First-principles data

At the r2SCAN level, CePtSi [#109] shows a Drude plasma frequency of 1.52 eV, a root-mean-square Fermi velocity of 1.41 ×10⁵ m/s, an electrical resistivity times electron MFP of 33.7 ×10⁻¹⁶ Ω m², a smallest principal plasma frequency of 1.27 eV, a largest principal plasma frequency of 1.63 eV and a product of bulk resistivity and mean free path (ρ_0λ) along the optimal axis of 29.9 ×10⁻¹⁶ Ω m².
According to r2SCAN, Sc2HfN3 [#164] has a Drude plasma frequency of 5.36 eV, a root-mean-square Fermi velocity of 8.55 ×10⁵ m/s, an electrical resistivity times electron MFP of 15.0 ×10⁻¹⁶ Ω m², a smallest principal plasma frequency of 4.44 eV, a largest principal plasma frequency of 5.76 eV and a product of bulk resistivity and mean free path (ρ_0λ) along the optimal axis of 13.2 ×10⁻¹⁶ Ω m².
At the r2SCAN level, TiNb10 [#12] shows a Drude plasma frequency of 5.38 eV, a root-mean-square Fermi velocity of 3.74 ×10⁵ m/s, an electrical resistivity times electron MFP of 7.05 ×10⁻¹⁶ Ω m², a smallest principal plasma frequency of 5.28 eV, a largest principal plasma frequency of 5.51 eV and a product of bulk resistivity and mean free path (ρ_0λ) along the optimal axis of 6.85 ×10⁻¹⁶ Ω m².
According to r2SCAN, Fe6RhPt [P4/mmm] has a Drude plasma frequency of 5.38 eV, a root-mean-square Fermi velocity of 5.56 ×10⁵ m/s, an electrical resistivity times electron MFP of 13.1 ×10⁻¹⁶ Ω m², a smallest principal plasma frequency of 5.28 eV, a largest principal plasma frequency of 5.43 eV and a product of bulk resistivity and mean free path (ρ_0λ) along the optimal axis of 11.9 ×10⁻¹⁶ Ω m².